Computed values

compound, space group, method, result
Zr5Ru4Zn, "P4/mmm, no. 123", DFT-r2SCAN, bare Drude plasma energy 2.84 eV; unscreened plasma energy (minimum over polarisation directions) 1.94 eV; lowest plasmon energy ħω_pl 13.44 eV; percentage of solar radiation absorbed by an opaque slab 44 %; daylight transmittance of a 10 nm film 20 %; energy width ΔE of the hyperbolic window 0.00 eV
CaHfTiPt2, "I-4m2, no. 119", DFT-r2SCAN, bare Drude plasma energy 2.94 eV; unscreened plasma energy (minimum over polarisation directions) 2.74 eV; lowest plasmon energy ħω_pl 10.91 eV; percentage of solar radiation absorbed by an opaque slab 50 %; daylight transmittance of a 10 nm film 34 %; energy width ΔE of the hyperbolic window 0.00 eV
Ag9InAl2, P4/mmm, DFT-r2SCAN, bare Drude plasma energy 8.02 eV; unscreened plasma energy (minimum over polarisation directions) 7.86 eV; −Re(ε)/Im(ε) at a wavelength of 633 nm 1.8; percentage of solar radiation absorbed by an opaque slab 18 %; daylight transmittance of a 10 nm film 37 %; energy width ΔE of the hyperbolic window 0.00 eV
CuAu5, "Cmmm, no. 65", DFT-r2SCAN, bare Drude plasma energy 8.02 eV; unscreened plasma energy (minimum over polarisation directions) 7.85 eV; −Re(ε)/Im(ε) at a wavelength of 633 nm 1.7; percentage of solar radiation absorbed by an opaque slab 22 %; daylight transmittance of a 10 nm film 48 %; energy width ΔE of the hyperbolic window 0.00 eV
LaIr2Al2, "P4/nmm, no. 129", DFT-r2SCAN, bare Drude plasma energy 3.82 eV; unscreened plasma energy (minimum over polarisation directions) 3.33 eV; lowest plasmon energy ħω_pl 15.69 eV; percentage of solar radiation absorbed by an opaque slab 44 %; daylight transmittance of a 10 nm film 20 %; energy width ΔE of the hyperbolic window 0.00 eV
Cu4Au, "I4/m, no. 87", DFT-r2SCAN, bare Drude plasma energy 8.31 eV; unscreened plasma energy (minimum over polarisation directions) 8.15 eV; −Re(ε)/Im(ε) at a wavelength of 633 nm 1.1; percentage of solar radiation absorbed by an opaque slab 21 %; daylight transmittance of a 10 nm film 39 %; energy width ΔE of the hyperbolic window 0.00 eV
Pt3In8Ga, "Pm-3m, no. 221", DFT-r2SCAN, bare Drude plasma energy 5.98 eV; lowest plasmon energy ħω_pl 12.41 eV; −Re(ε)/Im(ε) at a wavelength of 633 nm 0.18; percentage of solar radiation absorbed by an opaque slab 29 %; daylight transmittance of a 10 nm film 19 %; average interband ε₂ between 800 and 2500 nm 43
BaAu4Al8Ge, "P4mm, no. 99", DFT-r2SCAN, bare Drude plasma energy 4.43 eV; unscreened plasma energy (minimum over polarisation directions) 2.03 eV; lowest plasmon energy ħω_pl 14.17 eV; percentage of solar radiation absorbed by an opaque slab 41 %; daylight transmittance of a 10 nm film 37 %; energy width ΔE of the hyperbolic window 0.00 eV
Ti4Mn, "I4/m, no. 87", DFT-r2SCAN, bare Drude plasma energy 3.27 eV; unscreened plasma energy (minimum over polarisation directions) 2.80 eV; lowest plasmon energy ħω_pl 9.47 eV; percentage of solar radiation absorbed by an opaque slab 43 %; daylight transmittance of a 10 nm film 17 %; energy width ΔE of the hyperbolic window 0.00 eV
ZrPd6Si4, "P-6m2, no. 187", DFT-r2SCAN, bare Drude plasma energy 2.93 eV; unscreened plasma energy (minimum over polarisation directions) 2.62 eV; lowest plasmon energy ħω_pl 18.20 eV; percentage of solar radiation absorbed by an opaque slab 48 %; daylight transmittance of a 10 nm film 25 %; energy width ΔE of the hyperbolic window 0.00 eV
Y3Pt7Ga4, "C2/m, no. 12", DFT-r2SCAN, bare Drude plasma energy 3.09 eV; unscreened plasma energy (minimum over polarisation directions) 2.56 eV; lowest plasmon energy ħω_pl 13.80 eV; percentage of solar radiation absorbed by an opaque slab 44 %; daylight transmittance of a 10 nm film 24 %; energy width ΔE of the hyperbolic window 0.00 eV
CuSn, "Pnma, no. 62", DFT-r2SCAN, bare Drude plasma energy 7.02 eV; unscreened plasma energy (minimum over polarisation directions) 5.85 eV; lowest plasmon energy ħω_pl 13.58 eV; −Re(ε)/Im(ε) at a wavelength of 633 nm 0.59; percentage of solar radiation absorbed by an opaque slab 24 %; daylight transmittance of a 10 nm film 14 %
Zr3Mo, "P4/mmm, no. 123", DFT-r2SCAN, bare Drude plasma energy 5.57 eV; unscreened plasma energy (minimum over polarisation directions) 4.44 eV; lowest plasmon energy ħω_pl 11.96 eV; −Re(ε)/Im(ε) at a wavelength of 633 nm 0.18; percentage of solar radiation absorbed by an opaque slab 37 %; daylight transmittance of a 10 nm film 25 %
Hg2Tl7, "P-3m1, no. 164", DFT-r2SCAN, bare Drude plasma energy 5.68 eV; unscreened plasma energy (minimum over polarisation directions) 5.59 eV; lowest plasmon energy ħω_pl 9.74 eV; −Re(ε)/Im(ε) at a wavelength of 633 nm 1.3; percentage of solar radiation absorbed by an opaque slab 21 %; daylight transmittance of a 10 nm film 27 %
LaFe2Ga2C, "P4/mmm, no. 123", DFT-r2SCAN, bare Drude plasma energy 2.58 eV; unscreened plasma energy (minimum over polarisation directions) 1.93 eV; lowest plasmon energy ħω_pl 14.60 eV; percentage of solar radiation absorbed by an opaque slab 46 %; daylight transmittance of a 10 nm film 25 %; energy width ΔE of the hyperbolic window 0.00 eV
ordered TiTa0.5Nb0.5, "Cmcm, no. 63", DFT-r2SCAN, bare Drude plasma energy 5.83 eV; unscreened plasma energy (minimum over polarisation directions) 5.43 eV; lowest plasmon energy ħω_pl 9.76 eV; −Re(ε)/Im(ε) at a wavelength of 633 nm 0.26; percentage of solar radiation absorbed by an opaque slab 36 %; daylight transmittance of a 10 nm film 30 %
Ta2Mo, "Cmcm, no. 63", DFT-r2SCAN, bare Drude plasma energy 6.59 eV; unscreened plasma energy (minimum over polarisation directions) 5.47 eV; lowest plasmon energy ħω_pl 14.88 eV; −Re(ε)/Im(ε) at a wavelength of 633 nm 0.04; percentage of solar radiation absorbed by an opaque slab 35 %; daylight transmittance of a 10 nm film 21 %
ScRh3Zn2, "P-3m1, no. 164", DFT-r2SCAN, bare Drude plasma energy 4.45 eV; unscreened plasma energy (minimum over polarisation directions) 3.91 eV; lowest plasmon energy ħω_pl 12.44 eV; −Re(ε)/Im(ε) at a wavelength of 633 nm 0.17; percentage of solar radiation absorbed by an opaque slab 41 %; daylight transmittance of a 10 nm film 29 %
Sc5RuIn4, "P4/mmm, no. 123", DFT-r2SCAN, bare Drude plasma energy 3.57 eV; unscreened plasma energy (minimum over polarisation directions) 3.11 eV; lowest plasmon energy ħω_pl 12.80 eV; percentage of solar radiation absorbed by an opaque slab 46 %; daylight transmittance of a 10 nm film 23 %; energy width ΔE of the hyperbolic window 0.00 eV
Ba2PdPt3, "R-3m, no. 166", DFT-r2SCAN, bare Drude plasma energy 2.50 eV; unscreened plasma energy (minimum over polarisation directions) 1.88 eV; lowest plasmon energy ħω_pl 11.29 eV; percentage of solar radiation absorbed by an opaque slab 48 %; daylight transmittance of a 10 nm film 20 %; energy width ΔE of the hyperbolic window 0.00 eV
TaVP, "Pnma, no. 62", DFT-r2SCAN, bare Drude plasma energy 4.35 eV; unscreened plasma energy (minimum over polarisation directions) 4.02 eV; lowest plasmon energy ħω_pl 22.14 eV; −Re(ε)/Im(ε) at a wavelength of 633 nm 0.01; percentage of solar radiation absorbed by an opaque slab 39 %; daylight transmittance of a 10 nm film 21 %
WCr, Pm-3m, DFT-r2SCAN, bare Drude plasma energy 5.12 eV; lowest plasmon energy ħω_pl 12.37 eV; percentage of solar radiation absorbed by an opaque slab 37 %; daylight transmittance of a 10 nm film 14 %; average interband ε₂ between 800 and 2500 nm 51
HfPd4In3, I4/mmm, DFT-r2SCAN, bare Drude plasma energy 4.87 eV; unscreened plasma energy (minimum over polarisation directions) 2.51 eV; lowest plasmon energy ħω_pl 12.73 eV; −Re(ε)/Im(ε) at a wavelength of 633 nm 0.28; percentage of solar radiation absorbed by an opaque slab 41 %; daylight transmittance of a 10 nm film 28 %
Nb5S2, "C2/c, no. 15", DFT-r2SCAN, bare Drude plasma energy 2.99 eV; unscreened plasma energy (minimum over polarisation directions) 2.12 eV; lowest plasmon energy ħω_pl 21.84 eV; percentage of solar radiation absorbed by an opaque slab 39 %; daylight transmittance of a 10 nm film 16 %; energy width ΔE of the hyperbolic window 0.00 eV
Cu3ZnCo4O12, "Im-3, no. 204", r2SCAN+U, bare Drude plasma energy 1.55 eV; unscreened plasma energy (minimum over polarisation directions) 1.50 eV; lowest plasmon energy ħω_pl 8.05 eV; percentage of solar radiation absorbed by an opaque slab 69 %; daylight transmittance of a 10 nm film 43 %; average interband ε₂ between 800 and 2500 nm 2.0
La8Zn2Ga, C2/m, DFT-r2SCAN, bare Drude plasma energy 2.37 eV; unscreened plasma energy (minimum over polarisation directions) 2.15 eV; lowest plasmon energy ħω_pl 11.15 eV; −Re(ε)/Im(ε) at a wavelength of 633 nm 0.46; percentage of solar radiation absorbed by an opaque slab 32 %; daylight transmittance of a 10 nm film 19 %
Hf2ZrIrAu2Al3, Amm2, DFT-r2SCAN, bare Drude plasma energy 2.85 eV; unscreened plasma energy (minimum over polarisation directions) 2.15 eV; lowest plasmon energy ħω_pl 15.94 eV; percentage of solar radiation absorbed by an opaque slab 47 %; daylight transmittance of a 10 nm film 26 %; energy width ΔE of the hyperbolic window 0.00 eV
Sr4Nb3MoO12, "Im-3m, no. 229", r2SCAN+U, bare Drude plasma energy 2.42 eV; lowest plasmon energy ħω_pl 1.38 eV; width of the transparent window on the high-energy side of the plasmon 0.00 eV; percentage of solar radiation absorbed by an opaque slab 73 %; daylight transmittance of a 10 nm film 71 %; average interband ε₂ between 800 and 2500 nm 5.3
Zr2AgSn, P4/mmm, DFT-r2SCAN, bare Drude plasma energy 4.29 eV; unscreened plasma energy (minimum over polarisation directions) 3.79 eV; lowest plasmon energy ħω_pl 15.01 eV; percentage of solar radiation absorbed by an opaque slab 45 %; daylight transmittance of a 10 nm film 33 %; energy width ΔE of the hyperbolic window 0.00 eV
YAuGa, "C2/m, no. 12", DFT-r2SCAN, bare Drude plasma energy 4.22 eV; unscreened plasma energy (minimum over polarisation directions) 3.73 eV; lowest plasmon energy ħω_pl 13.10 eV; −Re(ε)/Im(ε) at a wavelength of 633 nm 0.23; percentage of solar radiation absorbed by an opaque slab 44 %; daylight transmittance of a 10 nm film 33 %
Sr2Ag4BiSb3, "P-4m2, no. 115", r2SCAN+rVV10, bare Drude plasma energy 4.31 eV; unscreened plasma energy (minimum over polarisation directions) 1.28 eV; lowest plasmon energy ħω_pl 11.71 eV; percentage of solar radiation absorbed by an opaque slab 49 %; energy width ΔE of the hyperbolic window 0.78 eV
Nb3C2As, "P63/mmc, no. 194", DFT-r2SCAN, bare Drude plasma energy 4.68 eV; unscreened plasma energy (minimum over polarisation directions) 4.58 eV; lowest plasmon energy ħω_pl 22.05 eV; −Re(ε)/Im(ε) at a wavelength of 633 nm 0.28; percentage of solar radiation absorbed by an opaque slab 35 %; daylight transmittance of a 10 nm film 19 %